PBEsol run on NaAg2 (space group Fd-3m, no. 227) finished: unit-cell volume = 483.0 Å³, number of formula units Z = 8, volume per atom = 20.13 Å³
r2SCAN run on TiO2 (space group Pbcn, no. 60) finished: unit-cell volume (Z = 16) = 497.3 Å³, volume per atom = 10.36 Å³